{"compound": "PdAu2In3", "space_group": "Cmmm", "method": "r2SCAN", "remark": "elastically unstable", "crystal density [g/cm3]": 11.4}
{"compound": "BaSiF", "space_group": "R-3m", "method": "r2SCAN", "crystal density [g/cm3]": 4.445, "average nearest-neighbour interatomic distance [Å]": 2.595, "a-axis lattice constant [Å]": 4.170, "c [Å]": 27.45, "average distance from the Si site to its first coordination shell [Å]": 2.541}
{"compound": "Y9Sn4Se10", "space_group": "Cmmm", "method": "r2SCAN", "crystal density [g/cm3]": 5.73, "decomposition energy (negative if stable) [meV atom⁻¹]": 29, "cohesive energy [eV/atom]": 5.03, "DOS(E_F) [per eV per atom]": 0.37}
{"compound": "GaAlZrO5", "space_group": "P-1", "system": "no spin", "method": "r²SCAN+U", "crystal density [g/cm3]": 4.97}
{"compound": "NiCu6Sn2", "space_group": "P3m1", "method": "r2SCAN", "crystal density [g/cm3]": 9.28, "cohesive energy [eV/atom]": 3.81, "DOS(E_F) [per eV per atom]": 0.26}
{"compound": "ordered SnZn0.5Cd0.5Te2", "space_group": "P3m1", "system": "1 + 1 superlattice", "method": "r²SCAN+rVV10", "crystal density [g/cm3]": 5.538, "average nearest-neighbour interatomic distance [Å]": 2.770, "a-axis lattice constant [Å]": 4.331, "average distance d_avg from Zn to the 4 nearest atoms [Å]": 2.638, "average distance d_avg from Cd to the 4 nearest atoms [Å]": 2.765}
{"compound": "La2AgAlB9", "space_group": "I4/mmm", "method": "r2SCAN", "crystal density [g/cm3]": 5.27, "decomposition energy (negative if stable) [meV atom⁻¹]": 31, "cohesive energy [eV/atom]": 5.94, "DOS(E_F) [per eV per atom]": 0.15}
{"compound": "a-Cu57Zr43", "method": "r2SCAN", "remark": "a learned potential made the glass", "mass per unit volume [g/cm3]": 7.580, "mean coordination": 12.077, "average nearest-neighbor bond length [Å]": 2.851, "E_form [eV/atom]": -0.062}
{"compound": "Al16Ti7RuO40", "space_group": "Fmm2", "method": "r2SCAN", "crystal density [g/cm3]": 3.84, "decomposition energy (negative if stable) [meV atom⁻¹]": 43, "cohesive energy [eV/atom]": 6.46}
{"compound": "V3Fe", "space_group": "Pm-3n", "method": "PBEsol", "crystal density [g/cm3]": 7.17, "decomposition energy (negative if stable) [meV atom⁻¹]": -41, "DOS(E_F) [per eV per atom]": 0.86}
{"compound": "MgPdTe", "space_group": "F-43m", "method": "r2SCAN", "crystal density [g/cm3]": 6.67, "decomposition energy (negative if stable) [meV atom⁻¹]": 38, "cohesive energy [eV/atom]": 3.44, "DOS(E_F) [per eV per atom]": 0.03}
{"compound": "TiCu4", "space_group": "I4/m", "method": "r2SCAN", "crystal density [g/cm3]": 8.12, "decomposition energy (negative if stable) [meV atom⁻¹]": 7, "DOS(E_F) [per eV per atom]": 0.42}
{"compound": "melt-quenched amorphous Nb2O5-TiO2 (37 mol% Nb2O5, balance TiO2)", "method": "r²SCAN+rVV10", "remark": "a learned potential made the glass", "mass per unit volume [g/cm3]": 4.220, "elastic modulus [GPa]": 92.810, "average cation CN": 5.635, "average nearest-neighbor bond length [Å]": 1.952, "E_form [eV/atom]": -3.034}
{"compound": "InI", "space_group": "Cmcm", "method": "r²SCAN+rVV10", "crystal density [g/cm3]": 5.58, "decomposition energy (negative if stable) [meV atom⁻¹]": -50, "cohesive energy [eV/atom]": 2.57, "experimental value": "density = 5.32 g/cm³ (orthorhombic, 298 K), cohesive energy = 2.35 eV per atom"}
{"compound": "Ti3MnCo4", "space_group": "R-3m", "method": "r2SCAN", "crystal density [g/cm3]": 6.97, "decomposition energy (negative if stable) [meV atom⁻¹]": -5, "cohesive energy [eV/atom]": 4.93, "DOS(E_F) [per eV per atom]": 0.40}
{"compound": "YHI2", "space_group": "P6_3/mmc", "method": "rev-vdW-DF2", "crystal density [g/cm3]": 5.439, "average nearest-neighbour interatomic distance [Å]": 2.705, "a-axis lattice constant [Å]": 3.970, "c [Å]": 15.38, "mean distance d_avg of the 3 nearest atoms from the Y site [Å]": 2.292}